Task: estimate the PBEsol result for rhombohedral Ni2LaSi [R-3m].
Answer: unit cell volume (hexagonal axes) 203.2 Å³ and number of formula units Z 3